PtGeSe$_{3}$ (C2/m) by r2SCAN+rVV10 -> electron m* (∥ b) 0.30 m₀, m$_{e}$* (5° from c*) 0.31 m₀, effective electron mass at 5° to the a direction 0.71 m₀
Y$_{2}$CoIrAl$_{4}$ (Amm2) by r2SCAN -> heat of formation -0.7 eV/atom
BaRh$_{2}$GeAs (Fmm2) by r2SCAN -> lattice parameter a 5.790 angstrom, unit cell dimension b 5.792 angstrom, cell length c 12.91 angstrom, ρ$_{calc}$ 7.530 g/cc, average nearest-neighbor distance ⟨d$_{NN}$⟩ 2.634 angstrom, average bond length from Ba to its 20 closest atoms 3.735 angstrom
Tl3TaS4 (I-43m) by LDA (remark: without LO-TO splitting) -> highest optical phonon frequency at Γ 429 cm⁻¹
Sr$_{4}$Nb$_{2}$O$_{9}$ (P6$_{3}$/m) by r2SCAN -> stiffness coefficient c$_{11}$ 180 GPa, stiffness coefficient c$_{12}$ 88.2 GPa, stiffness coefficient c$_{13}$ 57.8 GPa, stiffness coefficient c$_{33}$ 114 GPa, stiffness coefficient c$_{44}$ 41.3 GPa
PRhF$_{6}$ (R-3) by HSE06 -> calculated E$_{gap}$ 3.4 eV
CdZn$_{4}$S$_{2}$Se$_{3}$ (R3m), -2.4% biaxial strain in the (0001) plane by Stillinger-Weber (force field) -> V/N 22 Å^3/atom
PdCu$_{4}$Ga$_{4}$ (I4/mmm) by r2SCAN -> average net Bader charge per Pd atom -0.52 e, average net Bader charge per Cu atom -0.03 e, average net Bader charge per Ga atom 0.16 e
PbZn$_{16}$Ti$_{7}$O$_{32}$ (C2) by r2SCANh -> calculated band gap including spin-orbit coupling 3.73 eV, ρ$_{calc}$ 5.72 g/cc, energy above the convex hull of competing phases 17 meV atom⁻¹
PtSn$_{6}$Sb (C2/m) by r2SCAN -> average net Bader charge per Pt atom -1.22 e, average net Bader charge per Sn atom 0.27 e, average net Bader charge per Sb atom -0.40 e
CuCrSnSe$_{4}$ (Imma) by r2SCAN -> 5p orbital population per Sn atom (occupied states) 2.0, 4p orbital population per Se atom (occupied states) 4.6, selenium 4p band centre (filled states only, valence band top at zero) -3.11 eV
TiSi (Cmcm) by r2SCAN -> unscreened Drude plasma energy 3.09 eV, minimum unscreened plasma energy over polarizations 2.95 eV, ħω of the lowest plasmon 18.79 eV, solar absorptance of an opaque sample 45 %, visible transmittance T$_{vis}$ at a film thickness of 10 nm 27 %, bandwidth of hyperbolic dispersion 0.00 eV